Computed values

r2SCAN+U gives LaCoO3 (space group Pnma) a largest altermagnetic splitting between spin-up and spin-down bands of 0.21 eV and a mean altermagnetic band splitting of 0.022 eV.